Computed values

With r2SCAN meta-GGA, we obtain for orthorhombic Mg3V2O8 (space group Cmce) a hole polaron coupling constant α of 4.4 and a Fröhlich coupling constant αe of 6.0.

With r2SCAN meta-GGA, we obtain for alpha-MgSO4 a hole polaron coupling constant α of 5.2 and a Fröhlich coupling constant αe of 2.4.

Calculations on In3AlO6 (space group R-3) with r2SCAN meta-GGA yield a hole polaron coupling constant α of 4.7 and a Fröhlich coupling constant αe of 1.1.

Calculations on Sr2ScSbO6 (space group P21/c) with r2SCAN meta-GGA yield a hole polaron coupling constant α of 5.2 and a Fröhlich coupling constant αe of 2.4.